- TaCsTeO6 [P4122], element: Cs: r²SCAN, harmonic first phonon band gap edge ratio from r2SCAN (upper/lower, 1 when there is no gap) 1.03, r2SCAN zero-point vibrational energy 66.6 meV/atom, vibrational entropy S_vib at 298 K (r2SCAN) 201.6 J/(mol K), mean vibration frequency of cesium atoms with the r²SCAN meta-GGA 54 cm^-1, cesium mean force constant ⟨F⟩ calculated with r2SCAN 26 N/m, RMS displacement of Cs along one axis at 0 K (r2SCAN) 0.0492 Å
- ZrHfO [P31m]: r²SCAN, harmonic first phonon band gap edge ratio from r2SCAN (upper/lower, 1 when there is no gap) 1.45, r2SCAN zero-point vibrational energy 44.7 meV/atom, vibrational entropy S_vib at 298 K (r2SCAN) 79.5 J/(mol K)
- Ba2Nb3O9 [P-3m1]: r²SCAN, harmonic first phonon band gap edge ratio from r2SCAN (upper/lower, 1 when there is no gap) 1, r2SCAN zero-point vibrational energy 59.6 meV/atom, vibrational entropy S_vib at 298 K (r2SCAN) 288 J/(mol K)
- NbLi2Na2O4 [P2/c]: r²SCAN+rVV10, harmonic first phonon band gap edge ratio from r2SCAN (upper/lower, 1 when there is no gap) 1.05, r2SCAN zero-point vibrational energy 60.7 meV/atom, vibrational entropy S_vib at 298 K (r2SCAN) 180.9 J/(mol K)
- columbite Nb2MnO6: harmonic phonons (r²SCAN, with PBEsol+U's Born charges) first phonon band gap edge ratio from r2SCAN (upper/lower, 1 when there is no gap) 1, r2SCAN zero-point vibrational energy 68.1 meV/atom, vibrational entropy S_vib at 298 K (r2SCAN) 166.5 J/(mol K), harmonic phonon specific heat Cph at 298 K using the r2SCAN functional 170.1 J/(mol K)
- HgIr2Se4 [Fd-3m]: r²SCAN, harmonic first phonon band gap edge ratio from r2SCAN (upper/lower, 1 when there is no gap) 1, r2SCAN zero-point vibrational energy 30.4 meV/atom, vibrational entropy S_vib at 298 K (r2SCAN) 244.3 J/(mol K)
- W2Si3As3S4 [P-6]: r²SCAN+D4, harmonic first phonon band gap edge ratio from r2SCAN (upper/lower, 1 when there is no gap) 1.47, r2SCAN zero-point vibrational energy 50.2 meV/atom, vibrational entropy S_vib at 298 K (r2SCAN) 293 J/(mol K)
- AgCd5 [Cm]: r²SCAN, harmonic first phonon band gap edge ratio from r2SCAN (upper/lower, 1 when there is no gap) 1, r2SCAN zero-point vibrational energy 15.5 meV/atom, vibrational entropy S_vib at 298 K (r2SCAN) 298.2 J/(mol K)
- Cu2CaO4 [I41/a]: r²SCAN, harmonic first phonon band gap edge ratio from r2SCAN (upper/lower, 1 when there is no gap) 1.13, r2SCAN zero-point vibrational energy 69.7 meV/atom, vibrational entropy S_vib at 298 K (r2SCAN) 122.5 J/(mol K)
- defect chalcopyrite In2CdTe4: r²SCAN+rVV10, harmonic first phonon band gap edge ratio from r2SCAN (upper/lower, 1 when there is no gap) 1.13, r2SCAN zero-point vibrational energy 19.5 meV/atom, vibrational entropy S_vib at 298 K (r2SCAN) 324.8 J/(mol K)
- ScAuBa2O4 [P4/mmm]: r²SCAN, harmonic first phonon band gap edge ratio from r2SCAN (upper/lower, 1 when there is no gap) 1.09, r2SCAN zero-point vibrational energy 46.9 meV/atom, vibrational entropy S_vib at 298 K (r2SCAN) 235.2 J/(mol K)
- NbGe [Pnma]: r²SCAN, harmonic first phonon band gap edge ratio from r2SCAN (upper/lower, 1 when there is no gap) 1.04, r2SCAN zero-point vibrational energy 29.5 meV/atom, vibrational entropy S_vib at 298 K (r2SCAN) 68.0 J/(mol K)
- Bi4Cs2Se7 [P21/m]: r²SCAN+rVV10, harmonic first phonon band gap edge ratio from r2SCAN (upper/lower, 1 when there is no gap) 1, r2SCAN zero-point vibrational energy 17.5 meV/atom, vibrational entropy S_vib at 298 K (r2SCAN) 623 J/(mol K)
- Li18ZnNi3Mn4(CO3)8F18 [P-1]: r²SCAN, harmonic first phonon band gap edge ratio from r2SCAN (upper/lower, 1 when there is no gap) 1.01, r2SCAN zero-point vibrational energy 85.4 meV/atom, vibrational entropy S_vib at 298 K (r2SCAN) 1224 J/(mol K)
- Fe3MnZr2 [R-3m]: r²SCAN, harmonic first phonon band gap edge ratio from r2SCAN (upper/lower, 1 when there is no gap) 1, r2SCAN zero-point vibrational energy 36.4 meV/atom, vibrational entropy S_vib at 298 K (r2SCAN) 170.4 J/(mol K)
- Cd2Ca3As2Se2 [R-3m]: r²SCAN, harmonic first phonon band gap edge ratio from r2SCAN (upper/lower, 1 when there is no gap) 1, r2SCAN zero-point vibrational energy 25.3 meV/atom, vibrational entropy S_vib at 298 K (r2SCAN) 342.0 J/(mol K)
- TaGaSr2O6 [I4/m]: r²SCAN, harmonic first phonon band gap edge ratio from r2SCAN (upper/lower, 1 when there is no gap) 1.08, r2SCAN zero-point vibrational energy 59.5 meV/atom, vibrational entropy S_vib at 298 K (r2SCAN) 224 J/(mol K)
- Ti7Co16Ge8Bi [Fm-3m]: r²SCAN, harmonic first phonon band gap edge ratio from r2SCAN (upper/lower, 1 when there is no gap) 1.04, r2SCAN zero-point vibrational energy 37.1 meV/atom, vibrational entropy S_vib at 298 K (r2SCAN) 906 J/(mol K)
- CoNi5S8 [R-3m]: r²SCAN, harmonic first phonon band gap edge ratio from r2SCAN (upper/lower, 1 when there is no gap) 1, r2SCAN zero-point vibrational energy 49.7 meV/atom, vibrational entropy S_vib at 298 K (r2SCAN) 312 J/(mol K)
- In2SrSe2 [R-3m]: r²SCAN+rVV10, harmonic first phonon band gap edge ratio from r2SCAN (upper/lower, 1 when there is no gap) 1, r2SCAN zero-point vibrational energy 17.7 meV/atom, vibrational entropy S_vib at 298 K (r2SCAN) 233.0 J/(mol K)
- beta-NaFeO2-type InLiS2: r²SCAN, harmonic first phonon band gap edge ratio from r2SCAN (upper/lower, 1 when there is no gap) 1.29, r2SCAN zero-point vibrational energy 43.0 meV/atom, vibrational entropy S_vib at 298 K (r2SCAN) 114.0 J/(mol K)
- Nb3Te4Se2 [C2/m]: r²SCAN+rVV10, harmonic first phonon band gap edge ratio from r2SCAN (upper/lower, 1 when there is no gap) 1.09, r2SCAN zero-point vibrational energy 27.7 meV/atom, vibrational entropy S_vib at 298 K (r2SCAN) 327.6 J/(mol K)
- Hf3GeO8 [I-42m]: r²SCAN, harmonic first phonon band gap edge ratio from r2SCAN (upper/lower, 1 when there is no gap) 1.01, r2SCAN zero-point vibrational energy 71.9 meV/atom, vibrational entropy S_vib at 298 K (r2SCAN) 223 J/(mol K)
- A15 Nb3Si [Pm-3n]: r²SCAN, harmonic first phonon band gap edge ratio from r2SCAN (upper/lower, 1 when there is no gap) 1.17, r2SCAN zero-point vibrational energy 32.2 meV/atom, vibrational entropy S_vib at 298 K (r2SCAN) 128.8 J/(mol K)